Computed values

Sr₂CaPN [#123]
functional: r2SCAN + SOC
remark: The undoped crystal's own electrons and holes change the coefficient by 10 μV/K or more up to 10¹⁹ per cm³ at 900 K, and the second set's often at heavier doping and lower temperature too. Those values hang on the gap, and on giving electrons and holes the same relaxation time. r2SCAN usually makes a gap too narrow. HSE06 gives these bands a gap of 1.06 eV
intrinsic a-axis conductivity normalised by the relaxation time τ at 600 K: 0.0063 ×10¹⁸ per Ω m s
intrinsic a-axis conductivity normalised by the relaxation time τ at 900 K: 0.097 ×10¹⁸ per Ω m s
conductivity-to-relaxation-time ratio (undoped, c direction, 600 K): 0.0034 ×10¹⁸ per Ω m s
conductivity-to-relaxation-time ratio (undoped, c direction, 900 K): 0.058 ×10¹⁸ per Ω m s

Sc₂Te₃ [#70]
functional: HSE06 + SOC
relaxation-time-normalized electrical conductivity of the undoped crystal at 300 K: 0.014 ×10¹⁸ per Ω m s
relaxation-time-normalized electrical conductivity of the undoped crystal at 600 K: 0.48 ×10¹⁸ per Ω m s
relaxation-time-normalized electrical conductivity of the undoped crystal at 900 K: 1.9 ×10¹⁸ per Ω m s

Ba₂AgSbO₆ [#87]
functional: r2SCAN + SOC
remark: The undoped crystal's own electrons and holes change the coefficient by 10 μV/K or more up to 10¹⁸ per cm³ at 600 K and up to 10²⁰ at 900 K, and the second set's often at heavier doping and lower temperature too. Those values, of which some even have their sign reversed, hang on the gap, and on giving electrons and holes the same relaxation time. r2SCAN usually makes a gap too narrow. HSE06 gives these bands a gap of 1.86 eV
intrinsic a-axis conductivity normalised by the relaxation time τ at 600 K: 0.0027 ×10¹⁸ per Ω m s
intrinsic a-axis conductivity normalised by the relaxation time τ at 900 K: 0.10 ×10¹⁸ per Ω m s
conductivity-to-relaxation-time ratio (undoped, c direction, 600 K): 0.0019 ×10¹⁸ per Ω m s
conductivity-to-relaxation-time ratio (undoped, c direction, 900 K): 0.053 ×10¹⁸ per Ω m s

CaCuScSe₃ [#11]
functional: HSE06 + SOC
relaxation-time-normalized electrical conductivity of the undoped crystal at 600 K: 6.7e-05 ×10¹⁸ per Ω m s
relaxation-time-normalized electrical conductivity of the undoped crystal at 900 K: 0.0055 ×10¹⁸ per Ω m s